Calculated properties

We ran r²SCAN+SOC on the sodium barium phosphide Na₄BaP₂ (R-3m) and found that its conventional cell volume (hexagonal axes) is 531.6 Å³, its number of atoms in the cell is 21 and its volume per atom is 25.31 Å³.
We ran r²SCAN+rVV10 on W7MoSe16 (P-6m2) and found that its unit-cell volume is 497.3 Å³ and its number of atoms in the cell is 24.
When TaVNi₆ intermetallic (Pmm2) is calculated with r2SCAN, the cell volume is 91.86 Å³ and the number of formula units Z is 1.
We ran MS-B86bl on AlAu₂Cu₉ intermetallic (P-3m1) and found that its volume of the unit cell (Z = 1) is 152.4 Å³.
We ran r²SCAN+rVV10 on BiMg3O5 (P-1) and found that its conventional cell volume is 807.8 Å³, its number of formula units Z is 8 and its volume per atom is 11.22 Å³.
When the cadmium magnesium oxide CdMgO₂ (R-3m) is calculated with PBE+D3(BJ), the unit-cell volume (hexagonal axes, 12 atoms) is 135.9 Å³ and the volume per atom is 11.32 Å³.
When Hg₂GeTe₄ (I-42m) is calculated with MACE-MPA-0 (machine-learned potential), the unit cell volume is 510.0 Å³ and the number of formula units Z is 2.
We ran r2SCAN on the potassium lithium plutonium sulfide KLiPuS₃ (Cmcm) and found that its unit cell volume (Z = 4) is 585.4 Å³.
When Rb₂LiBi intermetallic (Cmcm) is calculated with PBEsol, the unit cell volume (16 atoms) is 641.8 Å³.
When the lithium yttrium cadmium telluride Li₂Y₂CdTe₅ (R3m) is calculated with HSE06, the conventional cell volume (hexagonal axes) is 970.5 Å³ and the number of atoms in the cell is 30.
We ran PBEsol on Fe₇Co₃ intermetallic (P3m1) (remark: doubtful: it relaxed to a cell whose proportions differ from the given one's by over 8%) and found that its unit cell volume is 99.59 Å³ and its number of atoms in the cell is 10.
When Ca₃Y intermetallic (P4/mmm) is calculated with PBEsol, the conventional cell volume (Z = 1) is 150.0 Å³.
We ran r2SCAN on TiVMoCo intermetallic (P4mm) and found that its unit-cell volume is 54.74 Å³, its number of formula units Z is 1 and its volume per atom is 13.68 Å³.
We ran r2SCAN on Ba₇I₂F₁₂ (P-3m1) and found that its unit cell volume (Z = 1) is 500.6 Å³.
When AlCl3 (R-3) is calculated with HSE06+D3, the conventional cell volume (hexagonal axes) is 553.2 Å³ and the number of formula units Z is 6.
We ran r2SCAN on SnPbO₂F₄ (P-1) and found that its conventional cell volume is 214.9 Å³, its number of atoms in the cell is 16 and its volume per atom is 13.43 Å³.
When HfTiNbN3 (P3m1) is calculated with SevenNet-l3i5 (machine-learned potential), the unit cell volume is 65.33 Å³ and the number of formula units Z is 1.
When YSc2Ga3N6 (Cm) is calculated with PET-MAD-S 1.6 (machine-learned potential), the volume of the conventional unit cell (24 atoms) is 268.8 Å³ and the volume per atom is 11.20 Å³.
When InSiO2(AsO4) (C2) is calculated with r2SCAN, the cell volume (Z = 4) is 471.6 Å³.
We ran LDA on WNb₂SiGe (Pmc2₁) and found that its cell volume V is 153.8 Å³ and its number of formula units Z is 2.
We ran GFN1-xTB (tight binding) on the tin silicide Sn₃Si₇ (I-4m2) and found that its volume of the conventional unit cell is 499.0 Å³ and its number of atoms in the cell is 20.
When SnGeBi₂Te₅ (R3m) is calculated with rev-vdW-DF2, the volume of the conventional unit cell (hexagonal axes, Z = 3) is 895.4 Å³.
When the beryllium zinc mercury telluride BeZn₃HgTe₅ (P1) is calculated with PBEsol, the unit-cell volume is 277.6 Å³, the number of atoms in the cell is 10 and the volume per atom is 27.76 Å³.
We ran r2SCAN on Ca2ScNi9 (R-3m) and found that its conventional cell volume (hexagonal axes) is 493.6 Å³ and its number of formula units Z is 3.